Simulation summary

Ni2Pd4Pt3 (C2/m) was studied in r2SCAN, where its convex hull distance ΔE_hull equals 33 meV per atom, its cohesion energy equals 4.80 eV/atom, its total density of states (TDOS) at E_F equals 0.89 per eV per atom, its γ_band equals 18.81 mJ/(mol K²), its ρ equals 14.55 g/cc and its formation energy per atom including spin-orbit coupling equals -0.049 eV/atom.